Computed values

Ba6Se5 [C2/m] by r2SCAN+rVV10 → relative change in magnetic moment per unit volumetric strain, (dM/M)/(dV/V) -0.98, bulk modulus B 32.0 GPa
Zn<sub>2</sub>Ru<sub>4</sub>VNb [P4/mmm], under uniaxial strain of +0.5% in the [110] direction by optPBE-vdW → V/N 14.4 A^3/atom